First-principles data

r2SCAN+rVV10 gives K2BaSnTe4 (space group I-42m) a shear modulus of 6 GPa and a Young's modulus of 16 GPa. r²SCAN predicts that BiNbNiSe3 (space group P21/m) has a reflectance (450 nm) of 38 %, a reflectance (550 nm) of 42 %, a reflectance (633 nm) of 44 % and a reflectance (650 nm) of 43 %. r2SCAN+U predicts that Ni2NbBO6 (space group Pnma) (at 600 K) has a lattice thermal conductivity (a) of 4.6 W/(m K), a lattice thermal conductivity (b) of 4.4 W/(m K) and a lattice thermal conductivity (c) of 5.0 W/(m K). HSE predicts that KBa2IO6 (space group R-3) has a calculated least direct gap of 5.06 eV, a calculated band gap with spin-orbit coupling of 4.84 eV and a calculated least direct gap with spin-orbit coupling of 5.07 eV.